DFT results

r2SCAN run on Ru4Sc3Ti (space group P4/mmm, tetragonal) finished: states at the Fermi level per eV per atom of its element (Sc 3d) = 0.38, states at the Fermi level per eV per atom of its element (Ti 3d) = 0.47, states at the Fermi level per eV per atom of its element (Ru 4d) = 0.51
r²SCAN+rVV10 with HSE06 band edges run on cubic GaSb(100) covered by cubic SrSe(100) finished: valence offset (film less substrate) = -1.94 eV, conduction offset (film less substrate) = 0.384 eV
r²SCAN and r²SCAN+rVV10 run on CsNdS2 (space group R-3m, rhombohedral) finished: static dielectric constant = 12.4
r²SCAN+U run on CoCrO6Sb (space group P42nm, tetragonal), evaluated at temperature T = 300 K finished: lattice thermal conductivity within one 100 nm grain (a) = 12 W/(m K), lattice thermal conductivity within one 100 nm grain (b) = 12 W/(m K), lattice thermal conductivity within one 100 nm grain (c) = 12 W/(m K)
r²SCAN + spin-orbit coupling run on GeRuS (space group Pmn21, orthorhombic) (remark: The undoped crystal's own electrons and holes change the coefficient by 10 μV/K or more up to 10¹⁸ per cm³ at 600 K and up to 10¹⁹ at 900 K, and the second set's often at heavier doping and lower temperature too. Those values, of which some even have their sign reversed, hang on the gap, and on giving electrons and holes the same relaxation time. r2SCAN usually makes a gap too narrow. HSE06 gives these bands a gap of 1.34 eV) finished: undoped Seebeck coefficient with scattering by density of states (600 K) = 24 μV/K, undoped Seebeck coefficient with scattering by density of states (900 K) = -67 μV/K
r2SCAN run on UOs2Si2 (space group I4/mmm) finished: nearest neighbours (Os–Si) = 2.39 Å, nearest neighbours (U–Os) = 3.17 Å
r2SCAN run on Ba4O12Sn3Y (space group Im-3m, cubic) finished: volume = 14.9 Å³/atom
AK13 run on Al6As3P2Sb (space group P-4m2, tetragonal) finished: calculated band gap = 2.16 eV
r2SCAN run on As2PS3Sc6 (space group C2/m, monoclinic) (remark: without LO-TO splitting) finished: highest zone-center phonon = 338 cm-1
r2SCAN run on caesium tantalate (space group Pbcm, orthorhombic) finished: shear modulus = 8 GPa, Young's modulus = 22 GPa
r²SCAN+rVV10 run on AlBO5Si (space group Pca21, orthorhombic) finished: magnetic moment = 0.00 μB/atom
r2SCAN run on ordered V2W0.5Mo2.5 (space group P4/mmm, tetragonal) finished: interband ε2 (0.5 eV) = 51, interband ε2 (0.75 eV) = 34, interband ε2 (1 eV) = 32, interband ε2 (1.25 eV) = 35, interband ε2 (1.5 eV) = 32, interband ε2 (2 eV) = 27
r²SCAN+rVV10 run on C2H6N4O (space group P21/c, monoclinic) finished: distance to the next valence band = 0.00 eV
r²SCAN + spin-orbit coupling run on O6PdSr2Zr (space group P21/c, monoclinic), p-type transport (remark: The undoped crystal's own electrons and holes change the coefficient by 10 μV/K or more up to 10¹⁸ per cm³ at 900 K, and the second set's often at heavier doping and lower temperature too. Those values hang on the gap, and on giving electrons and holes the same relaxation time. r2SCAN usually makes a gap too narrow. HSE06 gives these bands a gap of 2.92 eV) finished: Seebeck coefficient at 900 K (doping 1e+18 per cm³) = 840 μV/K, Seebeck coefficient at 900 K (doping 1e+19 per cm³) = 669 μV/K, Seebeck coefficient at 900 K (doping 1e+20 per cm³) = 471 μV/K, Seebeck coefficient at 900 K (doping 1e+21 per cm³) = 272 μV/K
PET-OMat-S (machine-learned potential) run on C15 Cr2Nb (space group Fd-3m, cubic) finished: lowest optical phonon at the zone centre (negative if imaginary) = 189.9 cm⁻¹
r²SCAN shifted to the HSE06 gap run on Rb2CuAuO4 (space group Amm2) finished: calculated onset above band gap = 0.64 eV, onset of direct absorption at 10 per μm = 3.55 eV, direct absorption at 589 nm = 0.00 per μm, efficiency of an ideal solar cell 0.5 μm thick by direct absorption = 2.6 %
HSE06 run on F6MnSr (space group R-3, rhombohedral) finished: calculated band gap = 5.58 eV
r2SCAN run on P2Te3O11 (space group P21/c) finished: energy above hull = 4 meV/atom, cohesive energy = 4.43 eV/atom, density = 4.56 g/cm³, formation energy with spin-orbit coupling = -1.612 eV/atom [experiment: formation enthalpy = -2594.4 kJ/mol, or -1.6806 eV/atom (298 K)]
r²SCAN shifted to the HSE06 gap run on In2O7Rb2Sc2 (space group P-31m, trigonal) finished: onset of direct absorption at 1 per μm = 4.22 eV, calculated onset above band gap = 0.01 eV, onset of direct absorption at 10 per μm = 4.66 eV, direct absorption at 589 nm = 0.00 per μm, efficiency of an ideal solar cell 0.5 μm thick by direct absorption = 0.0 %
r²SCAN+U run on CaCr(PO4)2 (space group C2/m) finished: magnetisation = 0.17 T
r²SCAN with HSE06 band edges run on Ca3Si8P14 (space group P21/c), N on P's site, site 4e at 0.42 0.68 0.72 finished: transition level above valence band (0/-2) = 1.49 eV, transition level below conduction band (0/-2) = 0.04 eV
PBEsol run on GaGe2Ni8 (space group Immm, orthorhombic) finished: calculated band gap = 0.00 eV
r2SCAN run on Ge3La4 (space group I-43d, cubic), neutral La vacancy, 28 atoms/cell finished: mean outward shift of the defect site's first shell of neighbours = -0.012 Å, largest shift of a host atom = 0.459 Å
HSE06 run on Sn2TeSe (space group R3m) finished: calculated band gap = 0.00 eV
r2SCAN run on Rb3TeO3F3 (space group R3) finished: density = 4.262 g/cm³, mean distance to the nearest neighbour = 2.197 Å, lattice constant a = 6.509 Å, mean distance from the Rb site to its first shell of neighbours = 3.066 Å
HSE06 run on C5H9N2O8Tm (space group C2221, orthorhombic) (remark: 4f levels left out) finished: calculated band gap = 6.33 eV
r2SCAN run on AgCu4Zn8 (space group I4/mmm, tetragonal) finished: electrons per atom (filled shells, Cu 3d) = 9.8, band centre from the Fermi level (filled shells, Cu 3d) = -3.49 eV, electrons per atom (filled shells, Ag 4d) = 9.9, band centre from the Fermi level (filled shells, Ag 4d) = -4.85 eV, electrons per atom (filled shells, Zn 3d) = 10, band centre from the Fermi level (filled shells, Zn 3d) = -7.71 eV
r2SCAN run on CaMgNp2O8 (space group Cmmm) finished: electron mass (along c) = 2.0 m_e, electron mass (along b) = 20 m_e
r²SCAN+rVV10 run on K2Pu2S6Ti (space group C2/m, monoclinic) finished: formation energy = -1.81 eV/atom
r2SCAN run on Ge2OS6Sr2Zn (space group P-421m, tetragonal) finished: shear modulus = 25.5 GPa, Young's modulus = 65.3 GPa, Poisson ratio = 0.28, density = 3.57 g/cm³, hydrostatic bulk modulus = 49.4 GPa, universal anisotropy index = 0.11 [experiment: density = 3.56 g/cm³ (tetragonal, X-ray density)]
r²SCAN+rVV10 run on amorphous Hf20.4Y10.7Ta3.5O65.5 (remark: a learned potential made the glass) finished: harmonic heat capacity (500 K) = 0.358 J/(g K), harmonic heat capacity (600 K) = 0.369 J/(g K)
r2SCAN run on In2Mg3Sc3 (space group Pm, monoclinic) finished: width of hyperbolic range = 0.00 eV, mean interband ε2 from 800 to 2500 nm = 34